Calculated properties

Crystal  Symmetry  Case  Method  Enthalpy of formation [eV/atom]
β-LaSc3(BO3)4  R32  -  HSE06  -3.20
tetragonal Co1 Cu2 La2 Ni1 Si4  P4mm  (1,1) superlattice  PET-OMat-S (machine-learned potential)  -0.66
NbHSeS  R3m  -  r2SCAN+rVV10  -0.94
orthorhombic Ru4 Sn1 Ti3  Pmmm  -  r2SCAN  -0.70